Computed values

Calculations on tetragonal CaNNi (P4₂/mmc, No. 131) with r2SCAN+rVV10 yield a conventional cell volume of 86.71 Å³ and a number of formula units Z of 2. Calculations on orthorhombic CHfN₂V₃ (Imm2, No. 44) with DFT-r2SCAN yield a conventional cell volume (14 atoms) of 150.4 Å³. With r2SCAN+rVV10, we obtain for tetragonal CsI₅Pb₂ (I4/mcm, No. 140) a conventional cell volume of 1290 Å³ and a number of atoms in the cell of 32. Calculations on rhombohedral AlCsF₆Tl₂ (R3̄m, No. 166) with DFT-r2SCAN yield a volume of the unit cell (hexagonal axes) of 600.3 Å³, a number of atoms in the cell of 30 and a volume per atom of 20.01 Å³. With SevenNet-0+D3(BJ) (machine-learned potential), we obtain for BiTeF (P3m1) (remark: doubtful: it relaxed to a cell whose proportions differ from the given one's by over 8%) a conventional cell volume of 73.59 Å³ and a number of formula units Z of 1. Calculations on monoclinic F₈Pb₂Sn (C2/m, No. 12) with DFT-HSE06 yield a unit cell volume of 378.3 Å³ and a number of atoms in the cell of 22. With PET-OMAD-S (machine-learned potential), we obtain for orthorhombic Mo₃Nb₂Ta (Amm2, No. 38) a volume of the conventional unit cell of 196.2 Å³ and a number of atoms in the cell of 12. With DFT-r2SCAN, we obtain for orthorhombic CuNiScZr (Amm2, No. 38) a unit cell volume of 135.3 Å³ and a number of atoms in the cell of 8. Calculations on Ca2SiSe4 (Cmmm) with DFT-PBEsol yield a unit cell volume (14 atoms) of 371.9 Å³ and a volume per atom of 26.57 Å³. With SCAN, we obtain for hexagonal CSi (P6̄m2, No. 187) a unit-cell volume of 17.94 Å³ and a number of atoms in the cell of 2. With DFT-PBEsol, we obtain for tetragonal Al₂Au₇Cu (I4/mmm, No. 139) a volume of the unit cell (20 atoms) of 342.6 Å³. With DFT-PBEsol, we obtain for monoclinic CaEuSn₄ (P2/m, No. 10) a unit cell volume (6 atoms) of 176.7 Å³. Calculations on hexagonal Ag₂F₆Th (P6̄2m, No. 189) with DFT-r2SCAN yield a unit cell volume (Z = 1) of 128.3 Å³ and a volume per atom of 14.26 Å³. With DFT-r2SCAN, we obtain for tetragonal AgBa₂O₆Re (I4/m, No. 87) a volume of the unit cell of 300.2 Å³ and a number of atoms in the cell of 20. Calculations on Rb2NaRhI4Br2 (C2/m) with DFT-r2SCAN yield a conventional cell volume of 769.6 Å³, a number of formula units Z of 2 and a volume per atom of 38.48 Å³. Calculations on vacancy-ordered double perovskite Br₆Cs₂Ti with r2SCAN+rVV10 yield a conventional cell volume of 1196 Å³ and a number of atoms in the cell of 36. Calculations on BaSnS3 (R-3c) with DFT-r2SCAN yield a unit cell volume (hexagonal axes) of 761.9 Å³ and a number of formula units Z of 6. With r2SCAN+rVV10, we obtain for triclinic BrINbS₂ (P1̄, No. 2) a unit cell volume (10 atoms) of 266.0 Å³ and a volume per atom of 26.60 Å³. Calculations on CSi7 (R3m) with GFN1-xTB (tight binding) yield a volume of the conventional unit cell (hexagonal axes) of 462.8 Å³ and a number of formula units Z of 3. With DFT-r2SCAN, we obtain for tetragonal Al₄GaNi (I4₁/amd, No. 141) a conventional cell volume of 392.9 Å³ and a number of atoms in the cell of 24. With SCAN, we obtain for C15 HoPt₂ a unit cell volume of 428.6 Å³ and a number of formula units Z of 8. With LAK, we obtain for orthorhombic Se₂SnTe₂Zn₃ (Amm2, No. 38) a conventional cell volume (Z = 2) of 469.9 Å³ and a volume per atom of 29.37 Å³. With MS0, we obtain for tetragonal CHf₄P (I4₁md, No. 109) a unit-cell volume of 442.3 Å³, a number of formula units Z of 4 and a volume per atom of 18.43 Å³. With DFT-PBEsol, we obtain for rhombohedral Al₂Co₈NbTi (R3m, No. 160) a volume of the unit cell (hexagonal axes) of 425.5 Å³ and a number of formula units Z of 3.